compound; space group; case; theory; remark; result
Ti2Mn2CoIrSi2; P-4m2, tetragonal; -; r²SCAN; -; "zz component of the Ti electric-field-gradient tensor in its principal axis system 1.52 ×10²¹ V/m²; asymmetry parameter of the electric field gradient at Ti 0.83; absolute value of eQV_zz/h at the titanium nucleus 9.10 MHz; highest nuclear quadrupole resonance frequency of titanium 1.81 MHz; zz component of the Co electric-field-gradient tensor in its principal axis system -0.45 ×10²¹ V/m²; asymmetry parameter of the electric field gradient at Co 0.00"
La2Ag3GaAl4; P-4m2, tetragonal; -; r²SCAN; -; "electron occupation of the 5d subshell per lanthanum atom 2.2; mean energy of the filled lanthanum 5d states measured from the Fermi level -1.96 eV; electron occupation of the 4f subshell per lanthanum atom 0.1; mean energy of the filled lanthanum 4f states measured from the Fermi level -1.59 eV; electron occupation of the 4d subshell per silver atom 9.7; mean energy of the filled silver 4d states measured from the Fermi level -5.58 eV"
TlI(001)/InVO4(010), coincidence cell 2; -; -; r2SCAN+rVV10 with HSE06 band edges; -; "VBO (TlI − InVO4) 2.83 eV; CBO (TlI − InVO4) 0.435 eV"
Cr2NiRh; P4/mmm; -; r²SCAN; -; "real permittivity ε′ at 633 nm 11; imaginary part of the dielectric constant at a wavelength of 633 nm 24"
Ti6NbZn5; Cmmm; -; r²SCAN; -; "electron occupation of the 3d subshell per titanium atom 3.1; mean energy of the filled titanium 3d states measured from the Fermi level -1.28 eV; electron occupation of the 4d subshell per niobium atom 4.8; mean energy of the filled niobium 4d states measured from the Fermi level -1.37 eV; electron occupation of the 3d subshell per zinc atom 9.9; mean energy of the filled zinc 3d states measured from the Fermi level -7.12 eV"
LaZrCo2Si2; P-3m1, trigonal; -1% (0001) biaxial strain; SevenNet-l3i5 (machine-learned potential); -; lowest zone-centre optic mode frequency (negative when imaginary) 90.71 cm^-1
GaTeCl; P21/m, monoclinic; -; DFT-LDA; -; lowest zone-centre optic mode frequency (negative when imaginary) 54.25 cm^-1
Ag2SnSeS2; Cmc21, orthorhombic; vacant Ag site (Va_Ag); HSE; -; "(0/−) acceptor level above the valence band 0.07 eV; (0/−) acceptor level below the conduction band 0.97 eV"
NiCuSn4; P4/mmm; -; r²SCAN; -; bulk modulus K 82 GPa
ZnMnSnO4; P4122; -; r2SCAN+U shifted to the HSE06 gap; -; "theoretical absorption onset energy minus bandgap 0.10 eV; direct absorption edge (α = 10 μm⁻¹) 4.99 eV; 589 nm absorption coefficient due to k-conserving transitions 0.00 per μm; theoretical maximum power conversion efficiency of a 0.5 μm thick solar cell from direct absorption 7.9 %"
C10H11Br2CuNO5S; P-1, triclinic; -; HSE; -; theoretical minimum vertical gap between the valence and conduction bands 2.94 eV
elpasolite Rb2NaCrF6; -; T = 300 K; r2SCAN+U; -; "phonon frequency at 50% of cumulative κ_lat (grain size 100 nm) 56 cm^-1; phonon frequency at 90% of cumulative κ_lat (grain size 100 nm) 211 cm^-1"
Zr15WO9N16; P1, triclinic; neutral vacant N site (Va_N); r²SCAN; -; vacancy-induced change in total magnetic moment 1 Bohr magnetons
HfTaSn; I4/mmm, tetragonal; -; r²SCAN; -; "real permittivity ε′ at 633 nm 2.2; imaginary part of the dielectric constant at a wavelength of 633 nm 20"
Tl2BaO4; Fd-3m, cubic; -; HSE; -; theoretical band gap 1.84 eV
NpCuPO; P4/nmm; -; r²SCAN; -; "zz component of the Cu electric-field-gradient tensor in its principal axis system 1.16 ×10²¹ V/m²; asymmetry parameter of the electric field gradient at Cu 0.16; absolute value of eQV_zz/h at the copper nucleus 6.17 MHz; highest nuclear quadrupole resonance frequency of copper 3.10 MHz; zz component of the P electric-field-gradient tensor in its principal axis system -1.05 ×10²¹ V/m²; asymmetry parameter of the electric field gradient at P 0.23"
Ag3VSe3S; R3m; -; r²SCAN; signs depend on the cell's orientation; "d33 coefficient for second-harmonic generation -11.1 pm/V; d31 coefficient for second-harmonic generation -6.55 pm/V; d22 coefficient for second-harmonic generation -0.88 pm/V"
CrP2O8; C2/c; -; r²SCAN; -; elastic tensor component C46 -8.4 GPa
anatase HfO2; -; -; r²SCAN; -; "rms thermal displacement of Hf atoms parallel to c at 298 K 0.059 Å; root mean square atomic displacement (Hf, ⊥ c, 298 K) 0.059 Å; rms thermal displacement of O atoms parallel to c at 298 K 0.071 Å; root mean square atomic displacement (O, ⊥ c, 298 K) 0.091 Å"
BaGaAlO4; C2, monoclinic; -; r²SCAN; -; "shear modulus μ 38.8 GPa; Young's modulus (Y) 99.8 GPa; Poisson's ratio σ 0.29; volumetric mass density 4.60 g/cm3; bulk modulus B 77.6 GPa; universal anisotropy index A^U 0.44"
non-crystalline Al-La-Ta-O (cation ratio Al:La:Ta = 60:34:6); -; -; r2SCAN+rVV10; "a learned potential made the glass; this method failed its lab check; its conductivities tend to be low"; "κAF at 300 K 0.831 W/m-K; thermal diffusivity κ/(ρc) at 300 K 0.376 mm²/s"
CaAl2Se4; I422, tetragonal; -; PET-OMAD-S (machine-learned potential); -; lowest zone-centre optic mode frequency (negative when imaginary) 63.73 cm^-1
Nb2RuB2 (001); P4/mnc, tetragonal; terminated by Ru over 4 B; r²SCAN; -; WF 4.93 eV
NiRh2Se2; Ibam, orthorhombic; -; r²SCAN; -; "zz component of the Se electric-field-gradient tensor in its principal axis system -4.44 ×10²¹ V/m²; asymmetry parameter of the electric field gradient at Se 0.53"
Mo2CoB2; Immm; (011) surface, ending in half a plane of Co over MoB; r²SCAN; -; outward relaxation of surface Co atoms relative to the slab center -0.18 Å
PtNiZn3 (001); C2/c, monoclinic; film 8.6 angstroms in thickness; HSE; -; WF 4.75 eV
V2MoAu; P4/mmm, tetragonal; neutral vanadium-on-Mo antisite, periodic cell with 32 atoms; r2SCAN+D3(BJ)-ATM; -; mean density of states in a window of roughly ±0.4 eV centred on EF 1.038 states/eV per atom
Y3In2Te6; C2/m, monoclinic; -; r2SCAN+rVV10; -; "CIE L* 65; CIELAB red-green coordinate a* 3; CIELAB b* (+ yellow, − blue) -12; CIELAB chroma 12"
SrLa2SnN; P4/mmm, tetragonal; -; r2SCAN+rVV10; -; "electron occupation of the 5p subshell per tin atom 3.4; mean energy of the filled tin 5p states measured from the Fermi level -1.92 eV; electron occupation of the 2p subshell per nitrogen atom 4.1; mean energy of the filled nitrogen 2p states measured from the Fermi level -3.08 eV"
Mn3Zn; P4/mmm; -; r²SCAN; -; formation energy from the elements -0.07 eV per atom
LaPd3Ge2; C2/m, monoclinic; -; r²SCAN; -; (ρλ)_max (worst transport axis) 32.2 ×10⁻¹⁶ Ω m²
NiMn3O8; R-3m, rhombohedral; -; HSE; -; max abs(m) in Mn atomic spheres 2.69 Bohr magnetons